{"compound": "GaP", "space_group": "F-43m", "system": "As migration by the interstitial mechanism, zinc-blende, charge +1", "method": "r2SCAN", "E_m (3D) [eV]": 0.85}
{"compound": "CaCuGa₆", "space_group": "P4/mmm", "method": "r2SCAN", "Cu 3d orbital occupancy per atom": 9.7, "E_F-referenced center of mass of the occupied Cu 3d partial DOS [eV]": -3.91, "Ga 4s orbital occupancy per atom": 1.1, "E_F-referenced center of mass of the occupied Ga 4s partial DOS [eV]": -6.87, "Ga 4p orbital occupancy per atom": 2.3, "E_F-referenced center of mass of the occupied Ga 4p partial DOS [eV]": -3.79}